r2SCAN+rVV10 gives La₃Sb₂Te in Immm, No. 71 an Im ε_inter at ħω = 0.5 eV of 0.49, an Im ε_inter at ħω = 0.75 eV of 0.15, an Im ε_inter at ħω = 1 eV of 0.10, an Im ε_inter at ħω = 1.25 eV of 0.11, an Im ε_inter at ħω = 1.5 eV of 2.3 and an Im ε_inter at ħω = 2 eV of 7.4. r²SCAN gives Ti2Ta2In in I4/mmm an Im ε_inter at ħω = 3 eV of 12 and an Im ε_inter at ħω = 5 eV of 14. r²SCAN predicts that Ta2NiPd6 in P42/mnm has an Im ε_inter at ħω = 3 eV of 23 and an Im ε_inter at ħω = 5 eV of 8.9. r²SCAN gives La2Ag6Al9 in P6/mmm an Im ε_inter at ħω = 0.5 eV of 67, an Im ε_inter at ħω = 0.75 eV of 54, an Im ε_inter at ħω = 1 eV of 44, an Im ε_inter at ħω = 1.25 eV of 34, an Im ε_inter at ħω = 1.5 eV of 26 and an Im ε_inter at ħω = 2 eV of 23. r²SCAN predicts that PaAgSbN in P4/nmm, No. 129 has an Im ε_inter at ħω = 0.5 eV of 8.9, an Im ε_inter at ħω = 0.75 eV of 7.3, an Im ε_inter at ħω = 1 eV of 15, an Im ε_inter at ħω = 1.25 eV of 24, an Im ε_inter at ħω = 1.5 eV of 24 and an Im ε_inter at ħω = 2 eV of 24. r²SCAN predicts that BaPdZnSn2 in P4/nmm has an Im ε_inter at ħω = 3 eV of 11 and an Im ε_inter at ħω = 5 eV of 6.3. r²SCAN gives Ca₂PdZn₄Si₃ in P4̄m2, No. 115 an Im ε_inter at ħω = 0.5 eV of 30, an Im ε_inter at ħω = 0.75 eV of 27, an Im ε_inter at ħω = 1 eV of 25, an Im ε_inter at ħω = 1.25 eV of 15, an Im ε_inter at ħω = 1.5 eV of 12 and an Im ε_inter at ħω = 2 eV of 18. r²SCAN gives ScRh₂IrB in P4/mmm, No. 123 an Im ε_inter at ħω = 0.5 eV of 25, an Im ε_inter at ħω = 0.75 eV of 18, an Im ε_inter at ħω = 1 eV of 11, an Im ε_inter at ħω = 1.25 eV of 15, an Im ε_inter at ħω = 1.5 eV of 23 and an Im ε_inter at ħω = 2 eV of 27. r²SCAN predicts that Ti₆C₅O in C2/m, No. 12 has an Im ε_inter at ħω = 0.5 eV of 29, an Im ε_inter at ħω = 0.75 eV of 16, an Im ε_inter at ħω = 1 eV of 12, an Im ε_inter at ħω = 1.25 eV of 8.8, an Im ε_inter at ħω = 1.5 eV of 8.3 and an Im ε_inter at ħω = 2 eV of 10. r²SCAN predicts that ordered Ba₀.₅Sr₀.₅Au in Amm2, No. 38 has an Im ε_inter at ħω = 3 eV of 6.3 and an Im ε_inter at ħω = 5 eV of 5.3. r²SCAN gives WFe₄Al₅ in P4/mmm, No. 123 an Im ε_inter at ħω = 3 eV of 17 and an Im ε_inter at ħω = 5 eV of 12. r²SCAN predicts that Y₃Pd₂In₄ in P6̄, No. 174 has an Im ε_inter at ħω = 0.5 eV of 26, an Im ε_inter at ħω = 0.75 eV of 26, an Im ε_inter at ħω = 1 eV of 28, an Im ε_inter at ħω = 1.25 eV of 30, an Im ε_inter at ħω = 1.5 eV of 29 and an Im ε_inter at ħω = 2 eV of 20.